DFT results

crystal; space group; theory; result
MgZnAl4O8; F-43m; rigid-ion Morse (force field); "unit-cell volume 524.0 Å³; number of formula units Z 4"
AgLiCdSiS4; I-4; PBEsol; "unit-cell volume 332.3 Å³; number of formula units Z 2"
CdZn4S3Te2; R3m; PET-MAD-S 1.6 (machine-learned potential); "unit-cell volume (hexagonal axes) 725.5 Å³; number of formula units Z 3"
LiCuTi4S8; F-43m; AM05; "unit-cell volume (56 atoms) 992.9 Å³; volume per atom 17.73 Å³"
CaTaB4C4; P4/m; PBEsol; "unit-cell volume 89.54 Å³; number of formula units Z 1"
Sn3GeTe4; P4/mmm; PBEsol; "unit-cell volume 236.8 Å³; number of atoms in the cell 8"
Mg8S3Se4Te; P4/mmm; LDA; unit-cell volume (16 atoms) 315.9 Å³
Nb6AlSb; Pm-3; LDA; unit-cell volume (8 atoms) 138.2 Å³
Mg2LuLaFe2; Pnma; PBE; "unit-cell volume 513.6 Å³; number of formula units Z 4"
La8IrRuZn6; Cmmm; r2SCAN; "unit-cell volume 810.1 Å³; number of atoms in the cell 32; volume per atom 25.31 Å³"
GaAlB2P4; Amm2; PBEsol; "unit-cell volume 249.4 Å³; number of formula units Z 2; volume per atom 15.59 Å³"
In2PSb; P3m1; r²SCAN+D4; "unit-cell volume 119.8 Å³; number of atoms in the cell 4"
Ca3Sc3Si2TaO14; P321; MACE-MPA-0 (machine-learned potential); "unit-cell volume 309.3 Å³; number of formula units Z 1"
BaSrHg4; P6/mmm; r2SCAN; "unit-cell volume 183.5 Å³; number of formula units Z 1; volume per atom 30.58 Å³"
Cu2FeAlO4; P-3m1; r²SCAN+U; unit-cell volume (Z = 1) 85.28 Å³
silver hexachlororhenate; Fm-3m; MACE-MPA-0 (machine-learned potential); "unit-cell volume (Z = 4) 882.0 Å³; volume per atom 24.50 Å³"